1. (111)-oriented orthorhombic ordered Ba0.5Sr2.5FeGaO6 surface in Amm2: r2SCAN+U γ_surf 0.84 J/m^2
2. (100)-oriented zinc blende indium monoantimonide surface: r2SCAN+rVV10 γ_surf 0.67 J/m^2
3. (10-10)-oriented trigonal YGa3Al2 surface in P-3m1, 3.9 Å slab: HSE12 (remark: doubtful: it includes the strain energy of another functional's geometry) γ_surf 1.13 J/m^2
4. (001)-oriented orthorhombic CsIOF4 surface in Pnma: r2SCAN+rVV10 γ_surf 0.15 J/m^2
5. (011)-oriented orthorhombic CsAgCdTeSe surface in Pnma: r2SCAN+rVV10 γ_surf 0.44 J/m^2
6. (100)-oriented monoclinic Zr4Co2In5 surface in P2/m, terminated by a half-occupied layer of In, with In and Zr beneath: r²SCAN γ_surf 1.18 J/m^2
7. (101)-oriented tetragonal IrAuSn4 surface in P4/mmm, 3.8 Å slab: r²SCAN γ_surf 0.63 J/m^2
8. PrFeCo4 in P-6m2, (10-10) surface: r²SCAN γ_surf 1.69 J/m^2
9. (100)-oriented pyrochlore lutetium dititanate surface: r²SCAN γ_surf 1.59 J/m^2
10. (210)-oriented tetragonal ordered Mg0.8Zn0.2Se surface in I-4: r2SCAN+rVV10 γ_surf 0.62 J/m^2
11. (103)-oriented tetragonal Li2SrCoO4 surface in I-42m: r²SCAN γ_surf 1.05 J/m^2
12. (001)-oriented alpha-tellurium(IV) oxide surface, O-terminated, with Te beneath: r²SCAN γ_surf 0.60 J/m^2
13. (110)-oriented monoclinic BaMgCrF7 surface in P21/c: r2SCAN+U γ_surf 0.62 J/m^2
14. (10-11)-oriented hexagonal Ti4GaC3 surface in P63/mmc: r²SCAN γ_surf 2.32 J/m^2
15. BaZnGa in P63/mmc, (11-20) surface, 10.9 Å film: PET-OMat-S (machine-learned potential) γ_surf 0.55 J/m^2
16. (010)-oriented monoclinic ordered Cd0.25Zn0.75Te surface in Cm, 10.9 Å slab: AM05 (remark: doubtful: it includes the strain energy of another functional's geometry) γ_surf 0.27 J/m^2
17. (11-23)-oriented rhombohedral Hf2RhPdSnAs surface in R3m: r²SCAN (remark: may be polar) γ_surf 1.87 J/m^2
18. (011)-oriented orthorhombic Ag2SnSeS2 surface in Imm2: r2SCAN+rVV10 γ_surf 0.36 J/m^2
19. Bi9Sb4As3 in R-3m, (01-12) surface: r2SCAN+rVV10 (remark: perhaps lowered by a distortion) γ_surf 0.38 J/m^2
20. (103)-oriented tetragonal K2MgMn2P2F2 surface in I4/mmm: r²SCAN γ_surf 0.66 J/m^2
21. (100)-oriented tetragonal LuCu2Si2 surface in I4/mmm, 3.9 Å slab: r²SCAN γ_surf 1.71 J/m^2
22. MgTiN2 in R-3m, (11-20) surface, 4.5 Å film: LDA (remark: doubtful: it includes the strain energy of another functional's geometry) γ_surf 3.17 J/m^2
23. (001)-oriented orthorhombic TiNbMo surface in Fmm2: r2SCAN+rVV10 γ_surf 2.41 J/m^2
24. (102)-oriented tetragonal PdCu3Au4 surface in P4/mmm: r²SCAN γ_surf 1.31 J/m^2